First-principles data

* Ba2Ca3Al5Si5 [P-6m2]: r²SCAN root-mean-square Fermi speed ⟨v_F²⟩^(1/2) 5.18 10⁵ m/s, plasma frequency ω_p along a 3.85 eV, ħω_p,b 3.85 eV, ω_p,c 1.82 eV
* rhombohedral Zn3Al [R-3m]: r²SCAN root-mean-square Fermi speed ⟨v_F²⟩^(1/2) 11.44 10⁵ m/s, plasma frequency ω_p along a 7.52 eV, ħω_p,b 7.52 eV, ω_p,c 8.06 eV
* Hf13Zr4C8 [P3m1]: r²SCAN root-mean-square Fermi speed ⟨v_F²⟩^(1/2) 2.98 10⁵ m/s, plasma frequency ω_p along a 3.18 eV, ħω_p,b 3.18 eV, ω_p,c 0.78 eV, intermediate-to-minimum plasma frequency ratio 4.1
* tetragonal YRuGeH [P4/nmm]: r²SCAN root-mean-square Fermi speed ⟨v_F²⟩^(1/2) 3.46 10⁵ m/s, intermediate-to-minimum plasma frequency ratio 1.9
* orthorhombic Zr2Ga3 [Fdd2]: r²SCAN root-mean-square Fermi speed ⟨v_F²⟩^(1/2) 4.08 10⁵ m/s, plasma frequency ω_p along a 3.08 eV, ħω_p,b 2.58 eV, ω_p,c 4.09 eV
* trigonal TiAg2 [P-3m1]: r²SCAN root-mean-square Fermi speed ⟨v_F²⟩^(1/2) 4.24 10⁵ m/s, plasma frequency ω_p along a 5.67 eV, ħω_p,b 5.67 eV, ω_p,c 3.27 eV
* tetragonal NaNi4As3 [P4/mmm]: r²SCAN root-mean-square Fermi speed ⟨v_F²⟩^(1/2) 4.55 10⁵ m/s, plasma frequency ω_p along a 5.22 eV, ħω_p,b 5.22 eV, ω_p,c 3.28 eV
* tetragonal Mg4PdCu [I422]: r²SCAN root-mean-square Fermi speed ⟨v_F²⟩^(1/2) 9.30 10⁵ m/s, plasma frequency ω_p along a 6.96 eV, ħω_p,b 6.96 eV, ω_p,c 6.18 eV